- InSiTe3 (R-3), start: r²SCAN, carriers: electrons: G0W0 from r²SCAN, with spin-orbit coupling where it matters, averaged at 300 K, over all directions ⟨me*⟩ (G₀W₀) 0.40 m0